| Compound | Symmetry | Method | Remark | Result |
|---|---|---|---|---|
| CrVSCl3 | C2/c | r²SCAN+U+rVV10 | - | total magnetic moment per formula unit 0.00 μB |
| YSc12Zr6Pt45 | R3m | r²SCAN | the magnetic order is undecided | total magnetic moment 0.99 μB per formula unit |
| monoclinic HK₂O₄Ta | Cm, monoclinic | r²SCAN | - | net magnetic moment 0.00 μB/formula unit |
| K2Ni3S2 | R-3m | PBE | - | magnetic moment 0.00 μB/formula unit |
| LuB6 | Pm-3m | r²SCAN | - | net moment 0.00 μB/formula unit |
| rhombohedral Sb₃ScTe₆ | R3̄m, rhombohedral | r²SCAN+rVV10 | - | net moment 0.00 μB/formula unit |
| monoclinic CoMnO₇V₂ | C2, monoclinic | LDA | another spin order may be lower | total spin moment 6.00 μB/formula unit |
| PdInF5 | P21 | r²SCAN | - | total magnetic moment per formula unit 0.00 μB |
| tetragonal NbO₆PbTi₂ | P4/mmm, tetragonal | PBEsol | - | total magnetic moment 0.00 μB per formula unit |
| Sr2Mn12As7 | P-6 | r²SCAN | - | magnetic moment 0.77 μB/formula unit |
| trigonal Br₆CrLiRb₂ | P3̄m1, trigonal | r²SCAN | other calculations of this phase find no net moment | magnetic moment per formula unit 3.0 μB |
| rhombohedral Co₇Mo₄Nb₂ | R3m, rhombohedral | PW91 | another spin order may be lower | total magnetic moment per formula unit 1.48 μB |
| Ni5Zn2 | Cccm | r²SCAN | - | total magnetic moment 1.79 μB/formula unit |
| monoclinic CuFe₅N₄ | C2/m, monoclinic | r²SCAN | - | magnetic moment 0.00 μB per formula unit |
| MnNi | P4/mmm | rVV10 | in its own antiferromagnetic order | magnetic moment 0.00 μB/formula unit |
| Hg2Cd3O4(OH)Cl | C2/m | r²SCAN+rVV10 | - | magnetic moment per formula unit 0.00 μB |
| orthorhombic CoFe₂Pt | Cmcm, orthorhombic | PBE | another spin order may be lower | total magnetic moment per formula unit 7.49 μB |
| cubic Na₂PdSb | F4̄3m, cubic | r²SCAN | - | total magnetic moment 0.00 μB/formula unit |
| orthorhombic Ba₂Cu₂LaO₇Tl | Pmm2, orthorhombic | r²SCAN | - | magnetic moment 0.00 μB per formula unit |
| hexagonal Rb₃SSe₂ | P6̄2m, hexagonal | r²SCAN+rVV10 | - | net moment 0.00 μB/formula unit |
| Na2NiO6 | R-3 | PBE | another spin order may be lower | net magnetic moment 0.99 μB/formula unit |
| rhombohedral FeO₇VW | R3, rhombohedral | r²SCAN+U | - | total magnetic moment 0.00 μB per formula unit |
| orthorhombic Dy₂MnSi | Pmma, orthorhombic | r²SCAN | 4f moments left out | total spin moment per formula unit 0.00 μB |
| Pb2FeNbO6 | P4/mmm | RPBE | another spin order may be lower | net moment 4.34 μB/formula unit |